First-principles data

- R-Nb2O5 (C2/m), S on O's site, site 4i at 0.15 0 0.51: DD-RSH-CAM (remark: further charges may be stable) transition level (4+/0) above Ev 3.80 eV, transition level (4+/0) below Ec 1.23 eV
- Zn₂TaN₃ (Cmc2₁), Ta-on-Zn antisite (Ta_{Zn}): r²SCAN with HSE06 band edges acceptor ionization energy (0/1−) 3.35 eV, acceptor level (0/1−) below Ec 0.14 eV
- beta-AgVO3 (Cm), interstitial V: DD-RSH-CAM (remark: further charges may be stable) donor level (1+/0) above Ev 2.01 eV
- actinium chloride (P6₃/m), Cl-site Se (Se_{Cl}): DFT-HSE06 (remark: further charges may be stable) acceptor ionization energy (0/1−) 2.77 eV, acceptor level (0/1−) below Ec 3.60 eV
- Li₇TaO₆ (R3), Ta-on-Li antisite (Ta_{Li}), site 3a: 0 0 0: DD-RSH-CAM double acceptor level (1−/2−) above Ev 7.42 eV, double acceptor level (1−/2−) below Ec 0.76 eV
- melt-quenched amorphous Ta₂₈.₅₇O₇₁.₄₃, Ta-site Nb (Nb_{Ta}), mean across sites: DFT-HSE06 (remark: this method failed its lab check; a learned potential made the glass; often metastable) double acceptor level (1−/2−) above Ev 4.88 eV, double acceptor level (1−/2−) below Ec 0.00 eV
- BiZn2VO6 (P-1), Li on Zn's site, site 2i at 0.28 0.39 0.67: r²SCAN with HSE06 band edges acceptor ionization energy (0/1−) 0.97 eV, acceptor level (0/1−) below Ec 3.07 eV
- low quartz (silica), Ge–S complex (Ge_{Si}–S_{O}): DFT-HSE06 donor level (1+/0) above Ev 1.33 eV, donor ionization energy (1+/0) 6.45 eV, acceptor ionization energy (0/1−) 6.84 eV, acceptor level (0/1−) below Ec 0.94 eV
- Hf₃GeO₈ (I4̄2m), Ge-site Al (Al_{Ge}): DFT-HSE06 transition level (3+/1+) above Ev 0.69 eV, transition level (3+/1+) below Ec 5.70 eV, transition level (1+/1−) above Ev 0.96 eV, transition level (1+/1−) below Ec 5.42 eV
- KLaTe2 (R-3m), interstitial H: DD-RSH-CAM transition level (1+/1−) above Ev 1.33 eV, transition level (1+/1−) below Ec 1.22 eV
- Sr2YAlTe5 (Cmc21), Y vacancy: r²SCAN+rVV10 with HSE06 band edges (remark: further charges may be stable) transition level (1+/1−) above Ev 0.59 eV, transition level (1+/1−) below Ec 1.18 eV, triple acceptor level (2−/3−) above Ev 1.18 eV, triple acceptor level (2−/3−) below Ec 0.59 eV
- SrGa2Ge2O8 (P21/c), Ga on Sr's site: r²SCAN with HSE06 band edges donor level (1+/0) above Ev 2.90 eV, donor ionization energy (1+/0) 2.24 eV, acceptor ionization energy (0/1−) 3.42 eV, acceptor level (0/1−) below Ec 1.72 eV
- alpha-vanadium pentoxide, interstitial H atom (Hᵢ): DFT-HSE06 donor level (1+/0) above Ev 2.66 eV, donor ionization energy (1+/0) 0.61 eV
- sillenite Bi₁₂TiO₂₀, O-site F (F_{O}), on the 8c site with fractional coordinates (0.19, 0.19, 0.19): r²SCAN with HSE06 band edges transition level (1+/1−) above Ev 3.31 eV, transition level (1+/1−) below Ec 0.22 eV
- Ba₆SnNb₄O₁₈ (R3̄m), Sn-on-Nb antisite (Sn_{Nb}), on the 6c site with fractional coordinates (0, 0, 0.28): r²SCAN with HSE06 band edges acceptor ionization energy (0/1−) 0.79 eV, acceptor level (0/1−) below Ec 3.97 eV
- calcium magnesium metasilicate (C2/c), Si-on-Mg antisite (Si_{Mg}): DFT-HSE06 (remark: further charges may be stable) transition level (2+/0) above Ev 4.71 eV, transition level (2+/0) below Ec 1.79 eV
- Sr₂ZnO₃ (Pnma), Sr-site La (La_{Sr}), on the 4c site with fractional coordinates (0.09, 0.25, 0.22): DFT-HSE06 donor level (1+/0) above Ev 4.27 eV, donor ionization energy (1+/0) 0.03 eV
- Zn₃GaAlSe₆ (R3), Ga-site vacancy (V_{Ga}): r²SCAN with HSE06 band edges triple acceptor level (2−/3−) above Ev 1.73 eV, triple acceptor level (2−/3−) below Ec 0.85 eV
- sulvanite-type copper vanadium selenide, Se-site vacancy (v_{Se}): DFT-HSE06 (remark: further charges may be stable) donor level (1+/0) above Ev 0.72 eV, donor ionization energy (1+/0) 1.01 eV
- barium yttrium oxide (Pnma), O-site F (F_{O}), on the 4c site with fractional coordinates (0.38, 0.25, 0.52): r²SCAN with HSE06 band edges donor level (1+/0) above Ev 4.81 eV, donor ionization energy (1+/0) 0.03 eV
- BiSnSbO₆ (P312), Sn-site vacancy (V_{Sn}): r²SCAN with HSE06 band edges (remark: further charges may be stable) transition level (1+/1−) above Ev 0.58 eV, transition level (1+/1−) below Ec 2.87 eV, double acceptor level (1−/2−) above Ev 0.95 eV, double acceptor level (1−/2−) below Ec 2.50 eV, transition level (2−/4−) above Ev 1.01 eV, transition level (2−/4−) below Ec 2.44 eV
- K4ZnAs2 (R-3m), Zn on K's site, site 6c at 0 0 0.38: r²SCAN+rVV10 with HSE06 band edges (remark: further charges may be stable) transition level (1+/1−) above Ev 1.12 eV, transition level (1+/1−) below Ec 0.31 eV
- BeGeP2 (I-42d), Li on Be's site: r²SCAN with HSE06 band edges acceptor ionization energy (0/1−) 0.06 eV, acceptor level (0/1−) below Ec 1.56 eV
- aluminum nitride, Zr–H complex (Zr_{Al}–Hᵢ): DFT-r2SCAN (remark: at or just beyond a band edge in HSE06) double acceptor level (1−/2−) above Ev 5.24 eV
- Zn₂AlO₂N (Cmc2₁), Zn-site vacancy (V_{Zn}): DD-RSH-CAM (remark: further charges may be stable) double acceptor level (1−/2−) above Ev 3.68 eV, double acceptor level (1−/2−) below Ec 0.73 eV
- AgZn₂AlSe₄ (I4̄2m), Zn-on-Al antisite (Zn_{Al}): r²SCAN with HSE06 band edges donor level (1+/0) above Ev 0.02 eV, donor ionization energy (1+/0) 2.19 eV, acceptor ionization energy (0/1−) 0.20 eV, acceptor level (0/1−) below Ec 2.01 eV
- zinc telluride, Te self-interstitial (Teᵢ): r²SCAN+rVV10 with HSE06 band edges donor level (1+/0) above Ev 0.35 eV, donor ionization energy (1+/0) 1.97 eV
- NaZnPO4 (P21/c), interstitial H: r²SCAN with HSE06 band edges transition level (1+/1−) above Ev 4.08 eV, transition level (1+/1−) below Ec 1.79 eV
- Ba₃Si₂B₆O₁₆ (P1̄), interstitial H atom (Hᵢ): r²SCAN with HSE06 band edges transition level (1+/1−) above Ev 4.07 eV, transition level (1+/1−) below Ec 3.30 eV
- AgGeSbO₅ (C2/c), Ge-on-Sb antisite (Ge_{Sb}): DFT-HSE06 (remark: further charges may be stable) acceptor ionization energy (0/1−) 0.61 eV, acceptor level (0/1−) below Ec 1.50 eV
- thorium nitride iodide (P4/nmm), I-site O (O_{I}): DFT-HSE06 transition level (1+/1−) above Ev 1.17 eV, transition level (1+/1−) below Ec 2.55 eV
- Cd₂TeSe (I4̄2d), Te-site vacancy (V_{Te}): r²SCAN+rVV10 with HSE06 band edges (remark: further charges may be stable) transition level (2+/0) above Ev 0.87 eV, transition level (2+/0) below Ec 0.59 eV